Ga₂GeTe (110) surface in I4̄2d / r²SCAN+rVV10 / surface semilocal electron affinity 4.02 eV / surface semilocal ionisation energy 4.80 eV